- GaZn2BiAg2Te2O12 [I4_1/acd], temperature: 300: DFT (r2SCAN) lattice thermal conductivity along the most conductive direction at 300 K (BTE, r2SCAN) 1.57 W/mK, isotopically pure average lattice thermal conductivity at 300 K (r2SCAN, BTE) 1.44 W/mK, four-phonon contribution to the total scattering rate of heat-carrying phonons at 300 K (BTE, r2SCAN) 13.5 %, Λ50 at 300 K (phonon BTE, r2SCAN) 38.7 nm, κ_lat along the a axis at 300 K from the phonon Boltzmann equation in r2SCAN 1.57 W/mK, r2SCAN lattice thermal conductivity κL in the b direction at 300 K from the phonon Boltzmann equation 1.57 W/mK